Ga-jadeite (NaGaSi₂O₆) was studied in r2SCAN, where its phonon cutoff frequency equals 1168 cm^-1, its highest LO phonon frequency at Γ equals 1168 cm^-1, its centroid of the phonon DOS equals 477 cm^-1, its Debye temp. (from avg. phonon frequency) equals 916 K, its largest frequency gap in the phonon band structure equals 75 cm^-1 and its ZPE equals 88.8 meV/atom.
CaAl2Si2-type BaMg2As2 in P-3m1 was studied in r2SCAN+rVV10, where its phonon cutoff frequency equals 306 cm^-1, its highest LO phonon frequency at Γ equals 305 cm^-1, its centroid of the phonon DOS equals 168 cm^-1, its Debye temp. (from avg. phonon frequency) equals 322 K, its largest frequency gap in the phonon band structure equals 25 cm^-1 and its ZPE equals 31.2 meV/atom.
Within r2SCAN, olivine-type lithium lutetium silicate is found to have a phonon cutoff frequency of 1077 cm^-1, a highest LO phonon frequency at Γ of 1077 cm^-1, a centroid of the phonon DOS of 420 cm^-1, a Debye temp. (from avg. phonon frequency) of 805 K, a largest frequency gap in the phonon band structure of 171 cm^-1 and a ZPE of 78.0 meV/atom.
ordered Mg₀.₅Zn₀.₅Se₀.₅S₀.₅ in #160 was studied in r2SCAN, where its phonon cutoff frequency equals 387 cm^-1, its highest LO phonon frequency at Γ equals 387 cm^-1, its centroid of the phonon DOS equals 201 cm^-1, its Debye temp. (from avg. phonon frequency) equals 386 K, its largest frequency gap in the phonon band structure equals 18 cm^-1 and its ZPE equals 37.4 meV/atom.
Sr₃Cu₂Fe₂O₅Se₂ in #139 was studied in r2SCAN, where its phonon cutoff frequency equals 764 cm^-1, its highest LO phonon frequency at Γ equals 764 cm^-1, its centroid of the phonon DOS equals 228 cm^-1, its Debye temp. (from avg. phonon frequency) equals 438 K, its largest frequency gap in the phonon band structure equals 103 cm^-1 and its ZPE equals 42.5 meV/atom.
Within r2SCAN, calcium thiogallate in #70 is found to have a phonon cutoff frequency of 412 cm^-1, a centroid of the phonon DOS of 217 cm^-1, a Debye temp. (from avg. phonon frequency) of 416 K, a largest frequency gap in the phonon band structure of 34 cm^-1, a ZPE of 40.3 meV/atom and a specific isochoric heat capacity c_v at T = 298 K of 0.510 J g⁻¹ K⁻¹.
Within r2SCAN, Ca₅VN₅ in #57 is found to have a phonon cutoff frequency of 820 cm^-1, a highest LO phonon frequency at Γ of 820 cm^-1, a centroid of the phonon DOS of 332 cm^-1, a Debye temp. (from avg. phonon frequency) of 637 K, a largest frequency gap in the phonon band structure of 90 cm^-1 and a ZPE of 61.7 meV/atom.
Within r2SCAN, marcasite-type osmium diphosphide is found to have a phonon cutoff frequency of 538 cm^-1, a centroid of the phonon DOS of 304 cm^-1, a Debye temp. (from avg. phonon frequency) of 584 K, a largest frequency gap in the phonon band structure of 9 cm^-1, a ZPE of 56.6 meV/atom and a specific isochoric heat capacity c_v at T = 298 K of 0.244 J g⁻¹ K⁻¹.